(101)-oriented tetragonal WSi surface [P4/nmm, tetragonal] / r2SCAN / E_vac − E_F: 4.83 eV
(20-1)-oriented monoclinic MoNb15O41 surface [C2, monoclinic], O-terminated, with half a plane of O, Mo, Nb, 3 O (out of 4 O) and Nb beneath / r2SCAN / E_vac − E_F: 7.51 eV